* Cu5Li4 (I4/mmm): r²SCAN volume of the conventional unit cell 224.3 Å³, number of atoms in the cell 18
* PbSi2Ge3 (P3m1): HISS+SOC volume of the conventional unit cell 285.8 Å³, number of atoms in the cell 12, volume per atom 23.81 Å³
* LaCu2 (P6/mmm): RPBE volume of the conventional unit cell 64.71 Å³, number of formula units Z 1
* NiCrW (Imma): PET-OMat-S (machine-learned potential) volume of the conventional unit cell (Z = 4) 151.6 Å³
* ordered Hf₀.₅Zr₀.₅N (P3̄m1): GGA-PBEsol volume of the conventional unit cell 48.25 Å³, number of atoms in the cell 4
* orthorhombic PtSi (Pnma): GGA-PBEsol volume of the conventional unit cell 119.1 Å³, number of atoms in the cell 8
* hcp Pd (P63/mmc): GGA-PBE volume of the conventional unit cell (2 atoms) 30.74 Å³
* Nb3Au (Pm-3n): RPBE volume of the conventional unit cell (8 atoms) 146.1 Å³
* ErAgPb (P-62m): r²SCAN volume of the conventional unit cell 215.8 Å³, number of formula units Z 3
* MoNbAlO₇ (Pnma): r2SCAN+rVV10 volume of the conventional unit cell (40 atoms) 573.6 Å³
* Co6InSnC2 (Fm-3m): r²SCAN volume of the conventional unit cell 448.4 Å³, number of atoms in the cell 40
* Ru₃MoNbV (P4mm): r²SCAN volume of the conventional unit cell 87.96 Å³, number of formula units Z 1
* YAsO (Imm2): GGA-PBEsol volume of the conventional unit cell 215.0 Å³, number of formula units Z 4
* delta-HAlO₂ (Pmn2₁): GGA-PBEsol volume of the conventional unit cell 56.17 Å³, number of atoms in the cell 8, volume per atom 7.021 Å³
* Zn₂Ga₂InAlO₈ (C2/m): MACE-MPA-0+D3(BJ) (machine-learned potential) volume of the conventional unit cell 306.6 Å³, number of formula units Z 2
* Ge₄S₃Cl₂ (P3̄m1): rev-vdW-DF2 volume of the conventional unit cell (9 atoms) 195.5 Å³
* GeSi₁₁ (R3): DFT-LDA volume of the conventional unit cell (hexagonal axes) 714.5 Å³, number of formula units Z 3
* WCu (R-3m): SevenNet-l3i5 (machine-learned potential) volume of the conventional unit cell (hexagonal axes) 87.06 Å³, number of formula units Z 3
* HgMg₂Se₂S (Cmc2₁): PET-OMAD-S (machine-learned potential) volume of the conventional unit cell (Z = 4) 617.8 Å³, volume per atom 25.74 Å³
* AuLaO₂ (R3̄m): vdW-DF-C09 volume of the conventional unit cell (hexagonal axes) 230.3 Å³, number of formula units Z 3
* BiCoGeO5 (P21/c): r2SCAN+U+rVV10 volume of the conventional unit cell (Z = 4) 422.4 Å³, volume per atom 13.20 Å³
* ZnCa₂Cl₆ (C2/m): optB88-vdW volume of the conventional unit cell (Z = 2) 443.6 Å³
* tellurobismuthite (bismuth(III) telluride): r2SCAN+D4 volume of the conventional unit cell (hexagonal axes) 531.1 Å³, number of atoms in the cell 15, volume per atom 35.41 Å³
* KCsO (R3̄m): rev-vdW-DF2 volume of the conventional unit cell (hexagonal axes, 18 atoms) 504.4 Å³
* YPm₂Na₃Se₆ (C2/m): r2SCAN+rVV10 volume of the conventional unit cell (Z = 2) 625.0 Å³
* PdCo4Ag (F-43m): r²SCAN volume of the conventional unit cell (24 atoms) 307.4 Å³
* galena (PbS) (Fm-3m): PET-OMAD-S (machine-learned potential) volume of the conventional unit cell 205.9 Å³, number of atoms in the cell 8
* Gd₂O₆Se (I4̄2m): r²SCAN volume of the conventional unit cell (18 atoms) 252.2 Å³
* LaSeF (lanthanum fluoride selenide) (P6₃/mmc): PET-MAD-S 1.6 (machine-learned potential) volume of the conventional unit cell 127.2 Å³, number of atoms in the cell 6
* GaAuPd₂ (P4/mmm): r2SCAN+rVV10 volume of the conventional unit cell (4 atoms) 60.12 Å³
* Pt₉Rh₃Y₄ (I4/mmm): r²SCAN volume of the conventional unit cell 541.4 Å³, number of atoms in the cell 32
* AuRh₂Zr₆ (I4/mcm): r²SCAN volume of the conventional unit cell (Z = 4) 726.8 Å³, volume per atom 20.19 Å³